Calculated properties

## Rb$_3$Mn$_2$F$_7$ [I4/mmm, no. 139]
r²SCAN+U results
cell volume: 401.3 Å³
number of atoms in the cell: 24

## Hf3TiGe2 [Fmm2]
PET-OMat-S (machine-learned potential) results
cell volume: 450.0 Å³
number of formula units Z: 4

## SrLa5Ag6 [Cmmm]
PBEsol results
cell volume (24 atoms): 640.7 Å³

## W$_6$B$_3$C [Amm2, no. 38]
MS-B86bl results
cell volume (Z = 2): 228.3 Å³
volume per atom: 11.41 Å³

## La$_3$PtCu [C2/m, no. 12]
PET-OMAD-S (machine-learned potential) results
cell volume: 537.2 Å³
number of atoms in the cell: 20

## LiZnIn [Pmma]
r²SCAN results
cell volume: 215.0 Å³
number of atoms in the cell: 12
volume per atom: 17.92 Å³

## Cs$_5$P$_5$Se$_{12}$ [P-4, no. 81]
LDA results
cell volume (44 atoms): 1335 Å³

## InAl$_3$P$_3$Sb [Pmm2, no. 25]
rev-vdW-DF2 results
cell volume: 193.8 Å³
number of formula units Z: 1
volume per atom: 24.22 Å³

## BaZnSi2O6 [C2/c]
r²SCAN results
cell volume: 497.2 Å³
number of formula units Z: 4

## Na$_2$GeTeO$_6$ [P-31c, no. 163]
r²SCAN results
cell volume: 238.2 Å³
number of atoms in the cell: 20
volume per atom: 11.91 Å³

## CdHgZnSe$_3$ [Imm2, no. 44]
Stillinger-Weber (force field) results
cell volume (12 atoms): 313.0 Å³

## tetragonal Sr$_2$CoOsO$_6$
r²SCAN results
cell volume (Z = 2): 242.2 Å³